Simulation summary

compound, space group, system, method, Eb of one added Li atom [eV], insertion voltage for a single Li atom [V], volume occupied by a single inserted Li atom [Å^3], net spin moment change of the simulation cell after inserting one lithium atom [μB]
Gd3AlO6, Cmc21, interstitial Li, r²SCAN, -1.67, -1.67, 6.8, 1